Computed values

Ca2MgTe3 [Immm]; r²SCAN+D3(BJ); onset of the high-absorption region (α ≥ 10/μm): 3.296 eV; R(589 nm): 22.98 %; 589 nm refractive index: 2.842; extinction coefficient k at 589 nm: 0.000; 193 nm refractive index: 1.632; extinction coefficient k at 193 nm: 2.410
ScSbO4 [P21/c]; HSE (remark: doubtful: it includes the strain energy of another functional's geometry); ΔH<sub>f</sub>: -2.42 eV atom⁻¹